{"formula": "Sc2MnCuSi4", "sg": "Amm2", "xc": "PBEsol+DMFT", "electronic heat capacity coefficient γ [mJ/(mol K²)]": 13.368}
{"formula": "cubic Ba₂LaFeO₆", "sg": "No. 225", "xc": "r2SCAN+U", "vibrational entropy (50 K) [J/(mol K)]": 26, "vibrational entropy (100 K) [J/(mol K)]": 82, "vibrational entropy (200 K) [J/(mol K)]": 182, "vibrational entropy (298 K) [J/(mol K)]": 260, "vibrational entropy (600 K) [J/(mol K)]": 418, "vibrational entropy (1000 K) [J/(mol K)]": 541}
{"formula": "monoclinic La₂GaSn", "sg": "No. 11", "xc": "r²SCAN", "energy above hull [meV/atom]": 24, "cohesive energy [eV/atom]": 4.33, "states at Fermi level [per eV per atom]": 0.44, "unenhanced Sommerfeld coefficient [mJ/(mol K²)]": 4.12, "density [g/cm³]": 6.39, "formation energy with spin-orbit coupling [eV/atom]": -0.841}
{"formula": "rhombohedral Er₂Rh₃Ge", "sg": "No. 166", "xc": "r²SCAN", "energy above hull [meV/atom]": 0.0, "states at Fermi level [per eV per atom]": 0.52, "unenhanced Sommerfeld coefficient [mJ/(mol K²)]": 7.38, "density [g/cm³]": 11.48}
{"formula": "monoclinic CoRuP₂", "sg": "No. 11", "xc": "r²SCAN", "energy above hull [meV/atom]": 32, "cohesive energy [eV/atom]": 5.00, "states at Fermi level [per eV per atom]": 0.24, "unenhanced Sommerfeld coefficient [mJ/(mol K²)]": 2.28, "density [g/cm³]": 7.35}
{"formula": "gillespite II (BaFeSi₄O₁₀)", "xc": "r2SCAN+U", "vibrational entropy (50 K) [J/(mol K)]": 29, "vibrational entropy (100 K) [J/(mol K)]": 85, "vibrational entropy (200 K) [J/(mol K)]": 195, "vibrational entropy (298 K) [J/(mol K)]": 288, "vibrational entropy (600 K) [J/(mol K)]": 502, "vibrational entropy (1000 K) [J/(mol K)]": 686}
{"formula": "LiMo6S8", "sg": "R-3", "xc": "r²SCAN", "energy above hull [meV/atom]": 28, "cohesive energy [eV/atom]": 4.82, "states at Fermi level [per eV per atom]": 0.52, "unenhanced Sommerfeld coefficient [mJ/(mol K²)]": 18.4, "density [g/cm³]": 5.10}
{"formula": "Ti3NbAl2", "sg": "P-3m1", "xc": "r²SCAN", "energy above hull [meV/atom]": 1, "cohesive energy [eV/atom]": 4.97, "states at Fermi level [per eV per atom]": 0.98, "unenhanced Sommerfeld coefficient [mJ/(mol K²)]": 13.86, "density [g/cm³]": 4.85}